At the hybrid DFT (HSE06) level, NpBr<sub>4</sub> (P2/c) shows a calculated smallest valence-to-conduction band separation at the same k-point of 2.36 eV.
At the hybrid DFT (HSE06) level, Bi6Cr2O15 (Ccc2) shows a calculated smallest valence-to-conduction band separation at the same k-point of 3.77 eV, a crystallographic density D<sub>x</sub> of 7.00 g/cm^3 and a decomposition energy (negative if stable) of -53 meV per atom.
At the hybrid DFT (HSE06) level, C10H12N2O7 (P1) shows a calculated smallest valence-to-conduction band separation at the same k-point of 4.44 eV and a calculated energy gap including spin-orbit interaction of 4.33 eV.
At the hybrid DFT (HSE06) level, NaFeTiTe3 (P-1) shows a calculated smallest valence-to-conduction band separation at the same k-point of 0.71 eV and a calculated energy gap including spin-orbit interaction of 0.63 eV.
At the DFT (r2SCAN) level, Cs3AcAs2O6 (P-3m1) shows a calculated smallest valence-to-conduction band separation at the same k-point of 3.90 eV and a calculated energy gap including spin-orbit interaction of 3.79 eV.
According to hybrid DFT (HSE06), CsRbSiO<sub>2</sub>S (C2/m) has a calculated smallest valence-to-conduction band separation at the same k-point of 4.82 eV and a calculated energy gap including spin-orbit interaction of 4.79 eV.
At the HSE06+D3 level, WMoTe2Se2 (P-6m2) shows a calculated smallest valence-to-conduction band separation at the same k-point of 1.35 eV, a crystallographic density D<sub>x</sub> of 9.20 g/cm^3 and a decomposition energy (negative if stable) of 29 meV per atom.
According to r2SCAN+rVV10, Cs2HgZrSe4 (Fddd) has a calculated smallest valence-to-conduction band separation at the same k-point of 2.48 eV and a calculated energy gap including spin-orbit interaction of 2.39 eV.
At the hybrid DFT (HSE06) level, YbFeOSe (P6<sub>3</sub>mc) shows a calculated smallest valence-to-conduction band separation at the same k-point of 1.51 eV.
According to DFT (r2SCAN), Ca4N2Se (Cmcm) has a calculated smallest valence-to-conduction band separation at the same k-point of 1.42 eV.
At the hybrid DFT (HSE06) level, Mg(NH<sub>3</sub>)<sub>2</sub>I<sub>2</sub> (C2/m) shows a calculated smallest valence-to-conduction band separation at the same k-point of 4.84 eV, a calculated energy gap including spin-orbit interaction of 4.62 eV and a calculated minimum direct band gap with spin-orbit coupling of 4.62 eV.
According to hybrid DFT (HSE06), HgGaSbTe (R3m) has a calculated smallest valence-to-conduction band separation at the same k-point of 0.22 eV.
According to hybrid DFT (HSE06), K<sub>2</sub>NiCr<sub>2</sub>Se<sub>6</sub> (C2/m) has a calculated smallest valence-to-conduction band separation at the same k-point of 0.95 eV.
According to an optimally tuned hybrid with spin-orbit coupling, KBaB<sub>5</sub>O<sub>9</sub> (P2<sub>1</sub>/c) (structure relaxed at the r²SCAN level) has a calculated smallest valence-to-conduction band separation at the same k-point of 8.83 eV.
According to hybrid DFT (HSE06), IrN2 (P21/c) has a calculated smallest valence-to-conduction band separation at the same k-point of 1.75 eV, a calculated energy gap including spin-orbit interaction of 1.10 eV and a calculated minimum direct band gap with spin-orbit coupling of 1.73 eV.
At the hybrid DFT (HSE06) level, ThWO<sub>4</sub>(TeO<sub>3</sub>) (P2<sub>1</sub>/c) shows a calculated smallest valence-to-conduction band separation at the same k-point of 4.57 eV, a calculated energy gap including spin-orbit interaction of 4.52 eV and a calculated minimum direct band gap with spin-orbit coupling of 4.52 eV.
According to hybrid DFT (HSE06), Cs<sub>2</sub>RbMnCl<sub>6</sub> (I4/mmm) has a calculated smallest valence-to-conduction band separation at the same k-point of 1.70 eV.
At the hybrid DFT (HSE06) level, LiHfF5 (C2/c) shows a calculated smallest valence-to-conduction band separation at the same k-point of 9.32 eV, a calculated energy gap including spin-orbit interaction of 9.21 eV and a calculated minimum direct band gap with spin-orbit coupling of 9.23 eV.
According to hybrid DFT (HSE06), NiPSe<sub>3</sub> (R-3) has a calculated smallest valence-to-conduction band separation at the same k-point of 2.50 eV. Experimentally, NiPSe3 (C2/m) has an optical gap of 1.2 eV.
At the DFT (r2SCAN) level, NaTlRuF<sub>6</sub> (P312) shows a calculated smallest valence-to-conduction band separation at the same k-point of 0.57 eV and a calculated energy gap including spin-orbit interaction of 0.56 eV.
At the hybrid DFT (HSE06) level, VBr<sub>2</sub> (R-3m) shows a calculated smallest valence-to-conduction band separation at the same k-point of 4.01 eV.
According to hybrid DFT (HSE06), PbSi3O8 (P3221) has a calculated smallest valence-to-conduction band separation at the same k-point of 4.04 eV, a crystallographic density D<sub>x</sub> of 4.02 g/cm^3 and a decomposition energy (negative if stable) of 114 meV per atom.
According to hybrid DFT (HSE06), C<sub>7</sub>H<sub>5</sub>FO<sub>2</sub> (P2<sub>1</sub>/c) has a calculated smallest valence-to-conduction band separation at the same k-point of 4.49 eV and a calculated energy gap including spin-orbit interaction of 4.37 eV.
At the hybrid DFT (HSE06) level, NaLiIrCl6 (P-31c) shows a calculated smallest valence-to-conduction band separation at the same k-point of 1.19 eV.